Simulation summary

## LiCoN [Pnma, orthorhombic]
r2SCAN results
mean Bader charge on lithium atoms: 0.87 e
mean Bader charge on cobalt atoms: 0.61 e
mean Bader charge on nitrogen atoms: -1.48 e

## Ba5Sb3F [I4/mcm, tetragonal]
r²SCAN+rVV10 results
mean Bader charge on barium atoms: 1.31 e
mean Bader charge on antimony atoms: -1.88 e
mean Bader charge on fluorine atoms: -0.88 e

## Ti5Mn [P4/mmm, tetragonal]
r2SCAN results
mean Bader charge on titanium atoms: 0.32 e
mean Bader charge on manganese atoms: -1.58 e

## Na3Ce3PaS8 [R-3m, rhombohedral]
r²SCAN+rVV10 results
mean Bader charge on sodium atoms: 0.87 e
mean Bader charge on cerium atoms: 1.88 e
mean Bader charge on protactinium atoms: 2.23 e
mean Bader charge on sulfur atoms: -1.31 e

## PdPTe [Pbcn]
r²SCAN+rVV10 results
mean Bader charge on palladium atoms: -0.07 e
mean Bader charge on phosphorus atoms: -0.03 e
mean Bader charge on tellurium atoms: 0.10 e

## Ti5Ga3 [P63/mcm]
r2SCAN results
mean Bader charge on titanium atoms: 1.07 e
mean Bader charge on gallium atoms: -1.78 e

## In2GaF5 [C2/c, monoclinic]
r²SCAN+rVV10 results
mean Bader charge on indium atoms: 0.89 e
mean Bader charge on gallium atoms: 2.19 e
mean Bader charge on fluorine atoms: -0.79 e

## RbNaLaBr5 [C2/c, monoclinic]
r²SCAN+rVV10 results
mean Bader charge on rubidium atoms: 0.87 e
mean Bader charge on sodium atoms: 0.87 e
mean Bader charge on lanthanum atoms: 2.03 e
mean Bader charge on bromine atoms: -0.75 e

## VPt6In [P4/mmm, tetragonal]
r2SCAN results
mean Bader charge on vanadium atoms: 1.45 e
mean Bader charge on platinum atoms: -0.43 e
mean Bader charge on indium atoms: 1.10 e

## KCu3F8 [C2/m, monoclinic]
r2SCAN results
mean Bader charge on potassium atoms: 0.90 e
mean Bader charge on copper atoms: 1.54 e
mean Bader charge on fluorine atoms: -0.69 e

## NiPd3O6 [Cmmm, orthorhombic]
r²SCAN+U results
mean Bader charge on nickel atoms: 1.38 e
mean Bader charge on palladium atoms: 1.32 e
mean Bader charge on oxygen atoms: -0.89 e

## NaPuO3 [Pnma, orthorhombic]
r²SCAN+U results
mean Bader charge on sodium atoms: 0.89 e
mean Bader charge on plutonium atoms: 2.62 e
mean Bader charge on oxygen atoms: -1.17 e

## C10H8N2Se [P-1, triclinic]
r²SCAN+rVV10 results
mean Bader charge on carbon atoms: 0.16 e
mean Bader charge on hydrogen atoms: 0.08 e
mean Bader charge on nitrogen atoms: -1.29 e
mean Bader charge on selenium atoms: 0.32 e

## K3Sr2NpO6 [C2/m, monoclinic]
r²SCAN+U results
mean Bader charge on potassium atoms: 0.81 e
mean Bader charge on strontium atoms: 1.56 e
mean Bader charge on neptunium atoms: 2.59 e
mean Bader charge on oxygen atoms: -1.36 e

## Nb4Al2C [Fd-3m, cubic]
r2SCAN results
mean Bader charge on niobium atoms: 0.52 e
mean Bader charge on aluminum atoms: -0.09 e
mean Bader charge on carbon atoms: -1.89 e

## Na2BaSiO4 [I-42m, tetragonal]
r2SCAN results
mean Bader charge on sodium atoms: 0.86 e
mean Bader charge on barium atoms: 1.58 e
mean Bader charge on silicon atoms: 3.29 e
mean Bader charge on oxygen atoms: -1.65 e

## CuMnIrS4 [Imma, orthorhombic]
r2SCAN results
mean Bader charge on copper atoms: 0.60 e
mean Bader charge on manganese atoms: 1.34 e
mean Bader charge on iridium atoms: 0.64 e
mean Bader charge on sulfur atoms: -0.64 e

## K2Fe(AsO4)2 [P-3]
r²SCAN+U results
mean Bader charge on potassium atoms: 0.88 e
mean Bader charge on iron atoms: 2.07 e
mean Bader charge on arsenic atoms: 2.80 e
mean Bader charge on oxygen atoms: -1.18 e

## Sc2In3 [P4/m]
r2SCAN results
mean Bader charge on scandium atoms: 1.33 e
mean Bader charge on indium atoms: -0.89 e

## Ba2La2Sb2O [I4/mmm]
r²SCAN+rVV10 results
mean Bader charge on barium atoms: 1.22 e
mean Bader charge on lanthanum atoms: 1.38 e
mean Bader charge on antimony atoms: -1.89 e
mean Bader charge on oxygen atoms: -1.43 e

## ScTiIrZn [F-43m, cubic]
r2SCAN results
mean Bader charge on scandium atoms: 1.59 e
mean Bader charge on titanium atoms: 1.40 e
mean Bader charge on iridium atoms: -2.45 e
mean Bader charge on zinc atoms: -0.53 e

## CrTaO5 [Pnma, orthorhombic]
r²SCAN+U results
mean Bader charge on chromium atoms: 2.19 e
mean Bader charge on tantalum atoms: 3.08 e
mean Bader charge on oxygen atoms: -1.05 e

## Ca3Ir6P5 [Pmmn, orthorhombic]
r2SCAN results
mean Bader charge on calcium atoms: 1.39 e
mean Bader charge on iridium atoms: -0.51 e
mean Bader charge on phosphorus atoms: -0.22 e

## Sn2P2O7 [C2/c, monoclinic]
r²SCAN+rVV10 results
mean Bader charge on tin atoms: 1.50 e
mean Bader charge on phosphorus atoms: 3.88 e
mean Bader charge on oxygen atoms: -1.54 e